Calculated properties

r²SCAN with HSE06 band edges predicts that Tb on Y's site in M'-YTaO4 (space group P2/c) (in the growth that favours it most) has a formation energy with Fermi level in mid gap of 0.05 eV.

HISS+SOC predicts that Zr8AgAuIn2 intermetallic (space group C2/m) (biaxially strained by +3% in the (001) plane, cell otherwise fixed) has a density of states within about 0.4 eV of the Fermi level of 0.768 states/eV per atom and a mean in-plane stress, positive in tension of 5.135 GPa.

r²SCAN gives amorphous Sc0.7Y0.3O0.91N0.39 on a 4H-SiC substrate (remark: a learned potential made the glass) an insulator density of 4.07 g/cm³ and an insulator's optical permittivity of 4.84.

r²SCAN predicts that the (001) surface of La2CuO4 (space group Cmce) (ending in half a plane of O over O) has a moment within spheres of topmost atoms (Cu) of 0.48 μB.